ZrSb(PO$_4$)$_3$ in R3c; HSE; calculated lowest direct bandgap: 4.40 eV; calculated E$_g$ (with SOC): 4.40 eV; calculated smallest same-k valence-to-conduction gap with SOC: 4.40 eV
Y$_4$Ni$_3$Zn in Pm; r²SCAN; theoretical density: 5.95 g/cc; decomposition energy ΔE$_d$ (compound minus competing phases): 13 meV atom⁻¹; cohesive energy (E$_{coh}$): 4.35 eV atom⁻¹; DOS(E$_F$): 0.76 per eV per atom
LuScB$_2$O$_6$ in R$\bar{3}$, uniaxial [0001] strain of -0.5%; HSE; lowest optical phonon frequency at Γ (imaginary shown as negative): 137.1 cm-1
MnNpO$_4$ in Cmmm; r²SCAN+U; orbital-resolved DOS at E$_F$ for Mn 3d (eV⁻¹ per Mn atom): 0.31; orbital-resolved DOS at E$_F$ for Np 6d (eV⁻¹ per Np atom): 0.017; orbital-resolved DOS at E$_F$ for Np 5f (eV⁻¹ per Np atom): 0.35; orbital-resolved DOS at E$_F$ for O 2p (eV⁻¹ per O atom): 0.053